Ni$_4$SnY (Cmmm, No. 65) was studied in PET-OMat-S (machine-learned potential), where its volume of the conventional unit cell (Z = 2) equals 182.8 Å³. Within r2SCAN meta-GGA, thorium monotelluride (P6$_3$/mmc, No. 194) is found to have a unit cell volume (Z = 2) of 124.9 Å³ and a volume per atom of 31.23 Å³. Within r2SCAN meta-GGA, Ca$_2$Ir$_4$Si$_3$Ti (P$\bar{4}$m2, No. 115) is found to have a cell volume V (10 atoms) of 171.9 Å³. Within PET-MAD-S 1.6 (machine-learned potential), ReSTe (F$\bar{4}$3m, No. 216) is found to have a volume of the conventional unit cell of 1023 Å³, a number of formula units Z of 16 and a volume per atom of 21.31 Å³. Cl$_6$IrNaRb$_2$ (I4/m, No. 87) was studied in SCAN0, where its volume of the conventional unit cell equals 511.1 Å³ and its number of formula units Z equals 2. Ni5PbGe (P4/mmm) was studied in MACE-MPA-0 (machine-learned potential), where its unit cell volume equals 96.48 Å³, its number of formula units Z equals 1 and its volume per atom equals 13.78 Å³. CsNbS$_2$ (P6$_3$/mmc, No. 194) was studied in r2SCAN+rVV10, where its unit-cell volume (8 atoms) equals 178.0 Å³ and its volume per atom equals 22.25 Å³. Sr2LuBiO6 (P21/c) was studied in r2SCAN meta-GGA, where its cell volume V (20 atoms) equals 290.2 Å³ and its volume per atom equals 14.51 Å³. Cu2AgAsTe4 (I-42m, no. 121) was studied in HSE06 hybrid DFT, where its conventional cell volume equals 451.3 Å³ and its number of formula units Z equals 2. CoPtNi2Ge2 (P4mm) was studied in r2SCAN meta-GGA, where its volume of the conventional unit cell (6 atoms) equals 76.83 Å³. CNbTa$_3$ (C2/m, No. 12) was studied in r2SCAN meta-GGA, where its unit-cell volume (Z = 4) equals 312.2 Å³. Ca$_6$Cu$_2$NiRh (Pm, No. 6) was studied in PET-OMat-S (machine-learned potential), where its volume of the unit cell equals 252.5 Å³ and its number of atoms in the cell equals 10. Within MACE-MPA-0 (machine-learned potential), Ti12Cd2TlSn (P-6m2) is found to have a unit-cell volume (Z = 1) of 287.9 Å³ and a volume per atom of 17.99 Å³. Within r2SCAN meta-GGA, RaZrO3 (Pm-3m) is found to have a unit cell volume (5 atoms) of 76.50 Å³. Bi$_4$CaO$_9$ (P2/c, No. 13) was studied in r2SCAN meta-GGA, where its unit cell volume equals 411.9 Å³, its number of formula units Z equals 2 and its volume per atom equals 14.71 Å³. Within r2SCAN meta-GGA, lithium orthovanadate (P$\bar{4}$3m, No. 215) is found to have a unit cell volume (Z = 1) of 83.60 Å³ and a volume per atom of 10.45 Å³. ScMgPdIn (F-43m) was studied in r2SCAN meta-GGA, where its unit cell volume (Z = 4) equals 306.1 Å³ and its volume per atom equals 19.13 Å³. HgO$_6$Sb$_2$ (P$\bar{3}$1m, No. 162) was studied in r2SCAN meta-GGA, where its conventional cell volume (9 atoms) equals 119.6 Å³. GaGePt (F$\bar{4}$3m, No. 216) was studied in DFT (PBEsol), where its unit cell volume equals 210.8 Å³ and its number of formula units Z equals 4. Within DFT-LDA, MgZnO2 (P3m1) is found to have a unit cell volume (4 atoms) of 46.04 Å³. calcium peroxide (Pa$\bar{3}$, No. 205) was studied in r2SCAN meta-GGA, where its unit cell volume equals 159.9 Å³ and its number of atoms in the cell equals 12. alpha-sodium cobalt oxide was studied in LAK, where its volume of the unit cell (hexagonal axes, Z = 3) equals 114.5 Å³. Within r2SCAN meta-GGA, FeMgO$_2$ (I4$_1$/amd, No. 141) is found to have a volume of the conventional unit cell of 152.4 Å³ and a number of atoms in the cell of 16. C$_2$ErW (Pnma, No. 62) was studied in r2SCAN meta-GGA, where its cell volume (16 atoms) equals 203.4 Å³. AlIn$_2$N$_3$ (P6$_3$mc, No. 186) was studied in DFT (PBEsol), where its unit cell volume equals 168.4 Å³, its number of formula units Z equals 2 and its volume per atom equals 14.03 Å³. Within SevenNet-0 (machine-learned potential), AlAsGaN (P3m1, No. 156) is found to have a cell volume of 68.68 Å³ and a number of atoms in the cell of 4. As$_2$GeRu$_3$Sc$_3$ (P$\bar{6}$2m, No. 189) was studied in r2SCAN meta-GGA, where its cell volume (9 atoms) equals 145.3 Å³ and its volume per atom equals 16.14 Å³. Al$_3$GaLa (Fmm2, No. 42) was studied in HSE06 hybrid DFT, where its unit cell volume (20 atoms) equals 414.9 Å³. PbSSe$_2$Zn$_2$ (P$\bar{3}$m1, No. 164) was studied in DFT (PBEsol), where its volume of the unit cell equals 122.4 Å³, its number of formula units Z equals 1 and its volume per atom equals 20.40 Å³. WRu5Si4 (P4/mmm) was studied in optB88-vdW, where its unit-cell volume (Z = 1) equals 132.1 Å³ and its volume per atom equals 13.21 Å³. Within PET-OMat-S (machine-learned potential), AgScYZn (F$\bar{4}$3m, No. 216) is found to have a cell volume V of 346.7 Å³ and a number of atoms in the cell of 16. Within r2SCAN meta-GGA, MnPd$_2$ (Cmcm, No. 63) (remark: not the ground state) is found to have a unit cell volume (Z = 4) of 180.6 Å³ and a volume per atom of 15.05 Å³.